[r2SCAN+rVV10] B3 beryllium telluride: average volume per atom = 22 Å³/atom
[DFT (PBEsol)] ordered Hg0.5Zn0.5S0.5Se0.5 (R3m, no. 160), (0001) plane strained biaxially by +3% (remark: without LO-TO splitting): highest Γ-point phonon frequency = 260 cm⁻¹
[r2SCAN meta-GGA] ScHfRuRh (P4mm, no. 99): electronic density of states N(EF) with SO coupling = 0.28 per eV per atom, cohesive energy with SOC = 6.29 eV/atom
[rVV10] CaFeSi2O6 (C2/c, no. 15): polycrystalline shear modulus G = 58.1 GPa, polycrystalline Young's modulus E = 150 GPa, ν_iso = 0.291, single-crystal elastic constant C11 = 227 GPa, single-crystal elastic constant C12 = 93.1 GPa, single-crystal elastic constant C13 = 69.5 GPa [observed: shear modulus 61 GPa (hedenbergite, single crystal, 298 K, isotropic aggregate value)]